## BaN$_2$Si in Cmce, Fe$_{Si}$, in the growth limit that most favours this defect
r²SCAN with HSE06 band edges results
defect formation energy of the 0 charge state for E$_F$ at the valence band edge: 1.48 eV
defect formation energy of the -1 charge state for E$_F$ at the valence band edge: 3.01 eV
defect formation energy of the -2 charge state for E$_F$ at the valence band edge: 5.99 eV
defect formation energy of the -3 charge state for E$_F$ at the valence band edge: 10.14 eV